First-principles data

## ZrSnF6 (space group P2/c), F vacancy, site 4g at 0.11 0.2 0.03, in the growth that favours it most
r2SCAN+rVV10 with HSE06 band edges results
remark: further charges may be stable
defect formation energy of the +1 charge state for E_F at the valence band edge: -1.74 eV
defect formation energy of the 0 charge state for E_F at the valence band edge: 1.75 eV
defect formation energy of the -1 charge state for E_F at the valence band edge: 6.01 eV

## Ag8Zn (space group I4/mmm)
r²SCAN results
number of 4d electrons per silver atom in filled states: 9.9
Ag 4d-band center vs. E_F (occupied states): -4.84 eV
number of 3d electrons per zinc atom in filled states: 10
Zn 3d-band center vs. E_F (occupied states): -7.72 eV

## Ag3CuF7 (space group Cm)
r²SCAN results
second-order elastic constant C44: 15.3 GPa
second-order elastic constant C55: 22.3 GPa
second-order elastic constant C66: 14.4 GPa
second-order elastic constant C15: -1.6 GPa
second-order elastic constant C25: -16.2 GPa
second-order elastic constant C35: -16.4 GPa

## Hf2Cr3Si (space group R-3m)
r²SCAN results
maximum ρλ over the transport axes: 19.8 ×10⁻¹⁶ Ω m²

## monoclinic LaVO3
r2SCAN+U results
calculated density: 6.50 g/cc

## SrLa3Rh8 (space group R3m)
r²SCAN results
number of 5d electrons per lanthanum atom in filled states: 2.2
La 5d-band center vs. E_F (occupied states): -2.47 eV
number of 4f electrons per lanthanum atom in filled states: 0.2
La 4f-band center vs. E_F (occupied states): -1.67 eV
number of 4d electrons per rhodium atom in filled states: 8.3
Rh 4d-band center vs. E_F (occupied states): -2.17 eV

## Cu3VO6 (space group Cmc21), at 300 kelvin
r²SCAN results
median v_g of heat-carrying phonons: 2.0 km/s

## V2W5 (space group C2/m), (401)-oriented surface, V2W5-terminated, with V2W5 beneath
r²SCAN results
W surface-atom displacement along the outward normal, referenced to the slab center: -0.05 Å
V surface-atom displacement along the outward normal, referenced to the slab center: -0.08 Å

## Ag2FeTeO6 (space group P21/c)
r2SCAN+U results
enthalpy of formation: -0.92 eV per atom

## Y4PdSe2S (space group P2/m)
r²SCAN results
maximum ρλ over the transport axes: 30.0 ×10⁻¹⁶ Ω m²

## Ru2Al3 (space group P-3m1), (02-21)-oriented surface
r²SCAN results
surface formation energy: 1.96 J m⁻²

## NiCuZnAl (space group P4mm)
r²SCAN results
(ρλ)_ab: 7.750 10⁻¹⁶ Ω m²
c-axis resistivity–mean free path product: 8.161 10⁻¹⁶ Ω m²